Calculated properties

C₂La₃N₃Rh₂ (space group I4/mmm) / r²SCAN / plasma frequency: 3.73 eV / Fermi-surface rms average of vF: 5.91 ×10⁵ m/s / figure of merit ρ0λ: 21.2 ×10⁻¹⁶ Ω m² / lowest plasma frequency ωp: 2.89 eV / plasma frequency along the direction where it is highest: 4.09 eV / product of bulk resistivity and mean free path (ρ0λ) along the optimal axis: 17.3 ×10⁻¹⁶ Ω m²
S₂Sb₅Se₅ (space group C2/m) / r2SCAN+rVV10 / plasma frequency: 2.84 eV / Fermi-surface rms average of vF: 6.63 ×10⁵ m/s / figure of merit ρ0λ: 43.6 ×10⁻¹⁶ Ω m² / lowest plasma frequency ωp: 0.52 eV / plasma frequency along the direction where it is highest: 4.19 eV / product of bulk resistivity and mean free path (ρ0λ) along the optimal axis: 21.2 ×10⁻¹⁶ Ω m²
Ba4Pd (space group P2/m) / r2SCAN+rVV10 / plasma frequency: 1.80 eV / Fermi-surface rms average of vF: 3.74 ×10⁵ m/s / figure of merit ρ0λ: 59.2 ×10⁻¹⁶ Ω m² / plasma frequency along the direction where it is highest: 2.28 eV / product of bulk resistivity and mean free path (ρ0λ) along the optimal axis: 37.2 ×10⁻¹⁶ Ω m²
Au₂CuZr (space group Pmmn) / r²SCAN / plasma frequency: 4.61 eV / Fermi-surface rms average of vF: 5.56 ×10⁵ m/s / figure of merit ρ0λ: 13.6 ×10⁻¹⁶ Ω m² / lowest plasma frequency ωp: 3.73 eV / plasma frequency along the direction where it is highest: 5.52 eV / product of bulk resistivity and mean free path (ρ0λ) along the optimal axis: 9.56 ×10⁻¹⁶ Ω m²
CuGa₃La₂ (space group Fmmm) / r²SCAN / plasma frequency: 2.82 eV / Fermi-surface rms average of vF: 3.00 ×10⁵ m/s / figure of merit ρ0λ: 22.1 ×10⁻¹⁶ Ω m² / lowest plasma frequency ωp: 2.75 eV / plasma frequency along the direction where it is highest: 2.88 eV / product of bulk resistivity and mean free path (ρ0λ) along the optimal axis: 18.1 ×10⁻¹⁶ Ω m²
Al₂Pd₃Pt₃ (space group Pmmm) / r²SCAN / plasma frequency: 4.84 eV / Fermi-surface rms average of vF: 3.97 ×10⁵ m/s / figure of merit ρ0λ: 9.35 ×10⁻¹⁶ Ω m² / lowest plasma frequency ωp: 4.56 eV / plasma frequency along the direction where it is highest: 5.08 eV / product of bulk resistivity and mean free path (ρ0λ) along the optimal axis: 8.79 ×10⁻¹⁶ Ω m²
CuInPt₁₄ (space group Amm2) / r²SCAN / plasma frequency: 4.72 eV / Fermi-surface rms average of vF: 3.19 ×10⁵ m/s / figure of merit ρ0λ: 8.19 ×10⁻¹⁶ Ω m² / lowest plasma frequency ωp: 2.62 eV / plasma frequency along the direction where it is highest: 5.70 eV / product of bulk resistivity and mean free path (ρ0λ) along the optimal axis: 5.86 ×10⁻¹⁶ Ω m²
NaIrIn5 (space group P4/mmm) / r²SCAN / plasma frequency: 5.46 eV / Fermi-surface rms average of vF: 8.95 ×10⁵ m/s / figure of merit ρ0λ: 15.6 ×10⁻¹⁶ Ω m² / lowest plasma frequency ωp: 5.45 eV / plasma frequency along the direction where it is highest: 5.47 eV / product of bulk resistivity and mean free path (ρ0λ) along the optimal axis: 15.5 ×10⁻¹⁶ Ω m²
CCrHf (space group P6̄2m) / r²SCAN / plasma frequency: 2.36 eV / Fermi-surface rms average of vF: 3.02 ×10⁵ m/s / figure of merit ρ0λ: 28.8 ×10⁻¹⁶ Ω m² / lowest plasma frequency ωp: 1.67 eV / plasma frequency along the direction where it is highest: 3.33 eV / product of bulk resistivity and mean free path (ρ0λ) along the optimal axis: 14.0 ×10⁻¹⁶ Ω m²
NiPd₄Zn (space group P4/mmm) / r²SCAN / plasma frequency: 5.44 eV / Fermi-surface rms average of vF: 5.36 ×10⁵ m/s / figure of merit ρ0λ: 10.3 ×10⁻¹⁶ Ω m² / lowest plasma frequency ωp: 4.60 eV / plasma frequency along the direction where it is highest: 5.81 eV / product of bulk resistivity and mean free path (ρ0λ) along the optimal axis: 8.87 ×10⁻¹⁶ Ω m²
LaMgSi (space group I4/mmm) / r²SCAN / plasma frequency: 1.90 eV / Fermi-surface rms average of vF: 2.99 ×10⁵ m/s / figure of merit ρ0λ: 45.1 ×10⁻¹⁶ Ω m² / lowest plasma frequency ωp: 1.80 eV / plasma frequency along the direction where it is highest: 1.95 eV / product of bulk resistivity and mean free path (ρ0λ) along the optimal axis: 44.4 ×10⁻¹⁶ Ω m²
La4AlSnO (space group Cmcm) / r²SCAN / plasma frequency: 2.02 eV / Fermi-surface rms average of vF: 2.54 ×10⁵ m/s / figure of merit ρ0λ: 33.0 ×10⁻¹⁶ Ω m² / lowest plasma frequency ωp: 1.93 eV / plasma frequency along the direction where it is highest: 2.16 eV / product of bulk resistivity and mean free path (ρ0λ) along the optimal axis: 28.1 ×10⁻¹⁶ Ω m²
Bi₂CdU (space group P4/mmm) / r2SCAN+rVV10 / plasma frequency: 4.10 eV / Fermi-surface rms average of vF: 4.76 ×10⁵ m/s / lowest plasma frequency ωp: 3.58 eV / plasma frequency along the direction where it is highest: 4.34 eV
Cu₂Hf₄In₅ (space group P2/m) / r²SCAN / plasma frequency: 2.91 eV / Fermi-surface rms average of vF: 3.44 ×10⁵ m/s / figure of merit ρ0λ: 21.9 ×10⁻¹⁶ Ω m² / lowest plasma frequency ωp: 2.20 eV / plasma frequency along the direction where it is highest: 3.70 eV / product of bulk resistivity and mean free path (ρ0λ) along the optimal axis: 14.7 ×10⁻¹⁶ Ω m²
LiEuGe2 (space group Pnma) / r²SCAN / plasma frequency: 1.76 eV / Fermi-surface rms average of vF: 2.19 ×10⁵ m/s / figure of merit ρ0λ: 37.0 ×10⁻¹⁶ Ω m² / lowest plasma frequency ωp: 1.40 eV / plasma frequency along the direction where it is highest: 1.94 eV / product of bulk resistivity and mean free path (ρ0λ) along the optimal axis: 32.5 ×10⁻¹⁶ Ω m²
GdMg₃PtRu₂Y₂ (space group Amm2) / r²SCAN / plasma frequency: 2.39 eV / Fermi-surface rms average of vF: 4.01 ×10⁵ m/s / figure of merit ρ0λ: 39.3 ×10⁻¹⁶ Ω m² / lowest plasma frequency ωp: 1.57 eV / plasma frequency along the direction where it is highest: 3.38 eV / product of bulk resistivity and mean free path (ρ0λ) along the optimal axis: 21.9 ×10⁻¹⁶ Ω m²
Co₅Ni (space group C2/m) / r²SCAN / plasma frequency: 7.14 eV / Fermi-surface rms average of vF: 4.94 ×10⁵ m/s / figure of merit ρ0λ: 6.68 ×10⁻¹⁶ Ω m² / lowest plasma frequency ωp: 7.05 eV / plasma frequency along the direction where it is highest: 7.22 eV / product of bulk resistivity and mean free path (ρ0λ) along the optimal axis: 6.17 ×10⁻¹⁶ Ω m²
InSr (space group Pmma) / r²SCAN / plasma frequency: 4.22 eV / Fermi-surface rms average of vF: 7.13 ×10⁵ m/s / figure of merit ρ0λ: 20.8 ×10⁻¹⁶ Ω m² / lowest plasma frequency ωp: 2.99 eV / plasma frequency along the direction where it is highest: 5.79 eV / product of bulk resistivity and mean free path (ρ0λ) along the optimal axis: 12.1 ×10⁻¹⁶ Ω m²
La4RhPd3 (space group Pmm2) / r²SCAN / plasma frequency: 4.12 eV / Fermi-surface rms average of vF: 5.06 ×10⁵ m/s / figure of merit ρ0λ: 15.4 ×10⁻¹⁶ Ω m² / lowest plasma frequency ωp: 3.40 eV / plasma frequency along the direction where it is highest: 4.60 eV / product of bulk resistivity and mean free path (ρ0λ) along the optimal axis: 12.4 ×10⁻¹⁶ Ω m²
Hf₃IrNi₂ (space group Cmmm) / r²SCAN / plasma frequency: 4.00 eV / Fermi-surface rms average of vF: 4.00 ×10⁵ m/s / figure of merit ρ0λ: 13.0 ×10⁻¹⁶ Ω m² / lowest plasma frequency ωp: 2.88 eV / plasma frequency along the direction where it is highest: 5.32 eV / product of bulk resistivity and mean free path (ρ0λ) along the optimal axis: 7.69 ×10⁻¹⁶ Ω m²
CuNi₆Pt₅ (space group Immm) / r²SCAN / plasma frequency: 5.09 eV / Fermi-surface rms average of vF: 3.35 ×10⁵ m/s / figure of merit ρ0λ: 8.77 ×10⁻¹⁶ Ω m² / lowest plasma frequency ωp: 4.80 eV / plasma frequency along the direction where it is highest: 5.40 eV / product of bulk resistivity and mean free path (ρ0λ) along the optimal axis: 8.01 ×10⁻¹⁶ Ω m²
PtCd4 (space group Im-3m) / r²SCAN / plasma frequency: 2.57 eV / Fermi-surface rms average of vF: 5.30 ×10⁵ m/s / figure of merit ρ0λ: 40.7 ×10⁻¹⁶ Ω m²
Mo₂NbV₅ (space group I4/mmm) / r²SCAN / plasma frequency: 6.91 eV / Fermi-surface rms average of vF: 5.22 ×10⁵ m/s / figure of merit ρ0λ: 5.89 ×10⁻¹⁶ Ω m² / lowest plasma frequency ωp: 6.90 eV / plasma frequency along the direction where it is highest: 6.91 eV / product of bulk resistivity and mean free path (ρ0λ) along the optimal axis: 5.89 ×10⁻¹⁶ Ω m²
HfNi₄Sc₂Si₄ (space group Immm) / r²SCAN / plasma frequency: 2.77 eV / Fermi-surface rms average of vF: 2.57 ×10⁵ m/s / figure of merit ρ0λ: 19.2 ×10⁻¹⁶ Ω m² / lowest plasma frequency ωp: 2.26 eV / plasma frequency along the direction where it is highest: 3.43 eV / product of bulk resistivity and mean free path (ρ0λ) along the optimal axis: 14.6 ×10⁻¹⁶ Ω m²
AuPd₂Zr₂ (space group Cmcm) / r²SCAN / plasma frequency: 3.39 eV / Fermi-surface rms average of vF: 3.86 ×10⁵ m/s / figure of merit ρ0λ: 18.0 ×10⁻¹⁶ Ω m² / lowest plasma frequency ωp: 3.34 eV / plasma frequency along the direction where it is highest: 3.44 eV / product of bulk resistivity and mean free path (ρ0λ) along the optimal axis: 16.2 ×10⁻¹⁶ Ω m²
Mg₃Rh₅Si₆ (space group Pmmn) / r²SCAN / plasma frequency: 3.70 eV / Fermi-surface rms average of vF: 6.08 ×10⁵ m/s / figure of merit ρ0λ: 23.6 ×10⁻¹⁶ Ω m² / lowest plasma frequency ωp: 1.36 eV / plasma frequency along the direction where it is highest: 5.60 eV / product of bulk resistivity and mean free path (ρ0λ) along the optimal axis: 11.2 ×10⁻¹⁶ Ω m²
Pd₃Sc₄Sn (space group R3̄m) / r²SCAN / plasma frequency: 4.21 eV / Fermi-surface rms average of vF: 4.47 ×10⁵ m/s / figure of merit ρ0λ: 12.9 ×10⁻¹⁶ Ω m² / lowest plasma frequency ωp: 3.68 eV / plasma frequency along the direction where it is highest: 4.46 eV / product of bulk resistivity and mean free path (ρ0λ) along the optimal axis: 11.6 ×10⁻¹⁶ Ω m²
FePtRh₂ (space group I4̄m2) / r²SCAN / plasma frequency: 4.53 eV / Fermi-surface rms average of vF: 3.33 ×10⁵ m/s / figure of merit ρ0λ: 9.55 ×10⁻¹⁶ Ω m² / lowest plasma frequency ωp: 4.29 eV / plasma frequency along the direction where it is highest: 4.64 eV / product of bulk resistivity and mean free path (ρ0λ) along the optimal axis: 9.34 ×10⁻¹⁶ Ω m²
AuCa₂NRh (space group P4/mmm) / r²SCAN / plasma frequency: 4.96 eV / Fermi-surface rms average of vF: 7.16 ×10⁵ m/s / figure of merit ρ0λ: 15.0 ×10⁻¹⁶ Ω m² / lowest plasma frequency ωp: 2.87 eV / plasma frequency along the direction where it is highest: 7.57 eV / product of bulk resistivity and mean free path (ρ0λ) along the optimal axis: 6.68 ×10⁻¹⁶ Ω m²
Bi₂Hf₂Ti₃ (space group C2/m) / r²SCAN / plasma frequency: 1.30 eV / Fermi-surface rms average of vF: 1.70 ×10⁵ m/s / figure of merit ρ0λ: 54.9 ×10⁻¹⁶ Ω m² / lowest plasma frequency ωp: 1.21 eV / plasma frequency along the direction where it is highest: 1.41 eV / product of bulk resistivity and mean free path (ρ0λ) along the optimal axis: 45.0 ×10⁻¹⁶ Ω m²
PSn₃Zr₅ (space group P6₃/mcm) / r²SCAN / plasma frequency: 2.60 eV / Fermi-surface rms average of vF: 3.60 ×10⁵ m/s / figure of merit ρ0λ: 27.3 ×10⁻¹⁶ Ω m² / lowest plasma frequency ωp: 2.31 eV / plasma frequency along the direction where it is highest: 3.10 eV / product of bulk resistivity and mean free path (ρ0λ) along the optimal axis: 19.4 ×10⁻¹⁶ Ω m²
Ni5Rh2Cu (space group I4/mmm) / r²SCAN / plasma frequency: 5.75 eV / Fermi-surface rms average of vF: 4.26 ×10⁵ m/s / figure of merit ρ0λ: 7.85 ×10⁻¹⁶ Ω m² / lowest plasma frequency ωp: 5.36 eV / plasma frequency along the direction where it is highest: 5.94 eV / product of bulk resistivity and mean free path (ρ0λ) along the optimal axis: 7.23 ×10⁻¹⁶ Ω m²